Pr2Co3OsSi4 in P-4m2 / r2SCAN / unit cell volume: 162.1 Å³ / number of formula units Z: 1
PmPt$_2$B$_2$C in P4/mmm / r2SCAN / unit cell volume (Z = 1): 79.14 Å³
LaAsTe in Pnma / r2SCAN+rVV10 / unit cell volume (12 atoms): 341.5 Å³
TmCu₃I₃Cl₃ in #157 / r2SCAN / unit cell volume: 591.8 Å³ / number of formula units Z: 2 / volume per atom: 29.59 Å³
tetragonal PbTiO3 in P4mm / PBE / unit cell volume (5 atoms): 70.26 Å³
RuSn8 in P-62m / SG4 / unit cell volume: 220.5 Å³ / number of atoms in the cell: 9
MgCd$_2$Se$_2$S in Cmc2$_1$ / r2SCAN+rVV10 / unit cell volume (24 atoms): 632.2 Å³
LaAuO in P4/nmm / r2SCAN / unit cell volume (Z = 2): 124.0 Å³
RbGeCl$_3$ in Pmn2$_1$ / PET-MAD-S 1.6 (machine-learned potential) / unit cell volume (10 atoms): 298.3 Å³
Cu$_2$Ga$_5$O$_2$N in Cc / r2SCAN / unit cell volume: 2194 Å³ / number of atoms in the cell: 160
Fe$_2$Ni$_9$Sb in P4/mmm / r2SCAN / unit cell volume (12 atoms): 137.5 Å³ / volume per atom: 11.46 Å³
fluorite UO$_2$ / vdW-DF3-opt2 / unit cell volume (Z = 4): 156.6 Å³
CdHgZn$_3$S$_3$Te$_2$ in Cm / optPBE-vdW / unit cell volume: 525.9 Å³ / number of formula units Z: 2 / volume per atom: 26.29 Å³
LaYSc$_2$O$_6$ in R32 / PBE / unit cell volume (hexagonal axes): 395.0 Å³ / number of formula units Z: 3
fcc Ar / LDA / unit cell volume (4 atoms): 119.2 Å³
Ba$_2$TiSnO$_6$ in Fm$\bar{3}$m / r2SCAN / unit cell volume (40 atoms): 536.1 Å³